compound; symmetry; functional; result
PdPtCdBi; Cmcm; r²SCAN; unit cell volume (Z = 4) 310.7 Å³
shandite Co₃Sn₂S₂; -; revPBE+D3; unit cell volume (hexagonal axes, 21 atoms) 312.1 Å³
PbGeSi₂C₂Sn₂; C2; r²SCAN; "unit cell volume 311.0 Å³; number of formula units Z 2"
KNaHgF₆; P312; r²SCAN; "unit cell volume 160.7 Å³; number of atoms in the cell 9"
WIrO4; P-421m; r²SCAN; "unit cell volume 132.9 Å³; number of formula units Z 2"
K2CdZnP2; P-6m2; r²SCAN; "unit cell volume 157.0 Å³; number of atoms in the cell 6"
Co₂NiSi₆; P3̄m1; mBEEF; unit cell volume (Z = 1) 111.6 Å³
ScZr₄TiSi₄; P4/m; r²SCAN; "unit cell volume 182.5 Å³; number of formula units Z 1; volume per atom 18.25 Å³"
Mg₃Cd₄SeTe₆; Cm; PBE+D3; unit cell volume (28 atoms) 935.8 Å³
Al₄InGaSe₆; Cm; HSE06+D3; unit cell volume (Z = 2) 624.7 Å³
KSrTiTaN4; P4/nmm; r²SCAN; "unit cell volume 250.9 Å³; number of atoms in the cell 16"
Lu₃ScC₂F₄; Cm; PET-MAD-S 1.6 (machine-learned potential); unit cell volume (Z = 2) 287.4 Å³
MgIn₆Sn₅; Cmmm; r²SCAN; "unit cell volume 628.6 Å³; number of formula units Z 2"
LaBS3; Pna21; r²SCAN; "unit cell volume 425.8 Å³; number of atoms in the cell 20; volume per atom 21.29 Å³"
BaTaO₃; Pm3̄m; PBEsol; unit cell volume (5 atoms) 67.96 Å³
AcCuOsO₆; P1; r²SCAN; "unit cell volume (18 atoms) 249.3 Å³; volume per atom 13.85 Å³"
Mg₆HgO₇; Immm; PET-OMAD-S (machine-learned potential); unit cell volume (28 atoms) 285.1 Å³
ZnBeTe₂; P4̄m2; HSE06; "unit cell volume (Z = 1) 102.2 Å³; volume per atom 25.55 Å³"
LaCu₂Si; R3̄m; HSE06; "unit cell volume (hexagonal axes) 225.0 Å³; number of formula units Z 3"
GeSi₅; I4̄m2; GFN1-xTB (tight binding); "unit cell volume 268.2 Å³; number of formula units Z 2"
ScLu₃Zr₂; P6̄2m; r²SCAN; "unit cell volume 156.3 Å³; number of formula units Z 1"
zinc-blende CuCl; F4̄3m; PW91; "unit cell volume 159.2 Å³; number of atoms in the cell 8"
Hg₈Cd₇ReTe₈S₈; P1; r²SCAN; "unit cell volume 962.6 Å³; number of formula units Z 1; volume per atom 30.08 Å³"
TaNb₃As₃P; P1; PBE; "unit cell volume 138.0 Å³; number of formula units Z 1; volume per atom 17.25 Å³"
Ta₂Si₃C₅; P3m1; MACE-MPA-0 (machine-learned potential); "unit cell volume 119.0 Å³; number of formula units Z 1"
Mn3FeCo12; P4/mmm; LDA; unit cell volume (16 atoms) 156.2 Å³
BiI; P6₃/mmc; r2SCAN+D3(BJ); unit cell volume (4 atoms) 184.3 Å³
Rh₅Ir; P4/mmm; r²SCAN; "unit cell volume (Z = 1) 82.80 Å³; volume per atom 13.80 Å³"
Ga₅PAs₂Sb₂; Cm; HSE06; "unit cell volume 492.5 Å³; number of formula units Z 2"
GaNbF₈; Cmmm; PET-MAD-S 1.6+D3(BJ) (machine-learned potential); "unit cell volume 246.8 Å³; number of atoms in the cell 20"
ZrTa2N4; Cmcm; r²SCAN; unit cell volume (Z = 4) 313.0 Å³
ScCoNiB2; I-4m2; r²SCAN; "unit cell volume 100.4 Å³; number of formula units Z 2"